Calculated properties

[r2SCAN+U+rVV10] orthorhombic cesium tribromocuprate(II) (space group C2221): mean Bader basin volume (Cs) = 36.5 Å³, mean Bader basin volume (Cu) = 12.1 Å³, mean Bader basin volume (Br) = 33.7 Å³
[r2SCAN] cubic ScTaCr4 (space group F-43m): mean Bader basin volume (Sc) = 9.9 Å³, mean Bader basin volume (Ta) = 17.4 Å³, mean Bader basin volume (Cr) = 14.2 Å³
[r2SCAN+rVV10] tetragonal magnesium telluride (space group P4/nmm): mean Bader basin volume (Mg) = 7.4 Å³, mean Bader basin volume (Te) = 55.5 Å³
[r2SCAN+rVV10] monoclinic Tl2(C2H2O4)(C2O4) (space group P21/c): mean Bader basin volume (Tl) = 27.4 Å³, mean Bader basin volume (H) = 1.2 Å³, mean Bader basin volume (C) = 4.4 Å³, mean Bader basin volume (O) = 15.0 Å³
[r2SCAN] rhombohedral LaNiPtAl (space group R3m): mean Bader basin volume (La) = 22.4 Å³, mean Bader basin volume (Ni) = 19.2 Å³, mean Bader basin volume (Pt) = 28.7 Å³, mean Bader basin volume (Al) = 9.0 Å³
[r2SCAN] orthorhombic Ag3Zn2 (space group Fdd2): mean Bader basin volume (Ag) = 17.6 Å³, mean Bader basin volume (Zn) = 13.6 Å³
[r2SCAN] tetragonal Ba8Rh3RuO16 (space group I4/mmm): mean Bader basin volume (Ba) = 22.6 Å³, mean Bader basin volume (Rh) = 10.9 Å³, mean Bader basin volume (Ru) = 9.8 Å³, mean Bader basin volume (O) = 12.8 Å³
[r2SCAN] CaCTeO5 (space group Pbca): mean Bader basin volume (Ca) = 11.8 Å³, mean Bader basin volume (C) = 3.1 Å³, mean Bader basin volume (Te) = 17.2 Å³, mean Bader basin volume (O) = 14.1 Å³
[r2SCAN] tetragonal Ba8AgAu5 (space group I-4): mean Bader basin volume (Ba) = 31.7 Å³, mean Bader basin volume (Ag) = 44.1 Å³, mean Bader basin volume (Au) = 44.7 Å³
[r2SCAN] tetragonal ScAu2Zn2 (space group I4/mmm): mean Bader basin volume (Sc) = 11.5 Å³, mean Bader basin volume (Au) = 25.1 Å³, mean Bader basin volume (Zn) = 13.5 Å³
[r2SCAN] chalcopyrite TlCuS2: mean Bader basin volume (Tl) = 24.4 Å³, mean Bader basin volume (Cu) = 14.1 Å³, mean Bader basin volume (S) = 25.3 Å³
[r2SCAN] rhombohedral Hf2Fe9Al8 (space group R-3m): mean Bader basin volume (Hf) = 15.0 Å³, mean Bader basin volume (Fe) = 17.5 Å³, mean Bader basin volume (Al) = 9.6 Å³
[r2SCAN] tetragonal MgZr2Rh5B2 (space group P4/mbm): mean Bader basin volume (Mg) = 5.1 Å³, mean Bader basin volume (Zr) = 12.7 Å³, mean Bader basin volume (Rh) = 18.3 Å³, mean Bader basin volume (B) = 7.6 Å³
[r2SCAN] La3Zn2In3 (space group Cmcm): mean Bader basin volume (La) = 26.2 Å³, mean Bader basin volume (Zn) = 22.5 Å³, mean Bader basin volume (In) = 31.2 Å³
[r2SCAN+U] tetragonal BaMn2(PO4)2 (space group I41/acd): mean Bader basin volume (Ba) = 22.6 Å³, mean Bader basin volume (Mn) = 9.7 Å³, mean Bader basin volume (P) = 2.8 Å³, mean Bader basin volume (O) = 13.9 Å³
[r2SCAN] rhombohedral Sc8CS4 (space group R-3m): mean Bader basin volume (Sc) = 16.1 Å³, mean Bader basin volume (C) = 19.6 Å³, mean Bader basin volume (S) = 24.7 Å³